- Ba(H2PO4)2 in Pccn, orthorhombic: r2SCAN meta-GGA NN H–O separation 1.00 angstrom, NN P–O separation 1.50 angstrom, NN Ba–O separation 2.67 angstrom
- CdZnS2 in Cm, monoclinic: r2SCAN meta-GGA NN Zn–S separation 2.33 angstrom, NN Cd–S separation 2.53 angstrom
- CH7F5N4Zr in Pnma: r2SCAN+rVV10 NN N–H separation 1.01 angstrom, NN C–N separation 1.33 angstrom, NN H–F separation 1.84 angstrom, NN Zr–F separation 1.97 angstrom
- La2Pt7Ga12 in P-6, hexagonal: r2SCAN meta-GGA NN Pt–Ga separation 2.51 angstrom, NN La–Ga separation 3.22 angstrom, NN La–Pt separation 3.22 angstrom
- AuI2 in C2/m: r2SCAN+rVV10 NN Au–I separation 2.74 angstrom
- TlBiZn2Cl8 in R-3, rhombohedral: r2SCAN+rVV10 NN Zn–Cl separation 2.18 angstrom, NN Bi–Cl separation 2.72 angstrom, NN Tl–Cl separation 3.56 angstrom
- Sc4Ga3 in R-3, rhombohedral: r2SCAN meta-GGA NN Sc–Ga separation 2.83 angstrom, closest Sc–Sc contact distance 2.95 angstrom
- Mg3RhSn in Cmcm, orthorhombic: r2SCAN meta-GGA NN Rh–Sn separation 2.62 angstrom, NN Mg–Rh separation 2.71 angstrom